Calculated properties

According to r2SCAN+rVV10 with HSE06 band edges, O on Sb's site in Sr2MgSb2 [Cmc21] (site 4a at 0 0.17 0.74) has a N_unpaired (q = +1) of 0.00, a N_unpaired (q = 0) of 1 and a N_unpaired (q = -1) of 0.00.
According to r2SCAN+rVV10 with HSE06 band edges, I vacancy in ThNI [P4/nmm] (remark: further charges may be stable) has a N_unpaired (q = +1) of 0.00, a N_unpaired (q = 0) of 1 and a N_unpaired (q = -1) of 0.00.
At the r2SCAN with HSE06 band edges level, a missing nitrogen atom in SrSiN2 [P2_1/c, no. 14] (site 4e at 0.29 0.09 0.92) shows a N_unpaired (q = +3) of 0.00, a N_unpaired (q = +2) of 1, a N_unpaired (q = +1) of 0.00, a N_unpaired (q = 0) of 1 and a N_unpaired (q = -1) of 0.00.
According to r2SCAN with HSE06 band edges, O on Te's site in LaAgOTe [P4/nmm] has a N_unpaired (q = 0) of 0.00, a N_unpaired (q = -2) of 0.00, a N_unpaired (q = -3) of 1 and a N_unpaired (q = -4) of 0.00.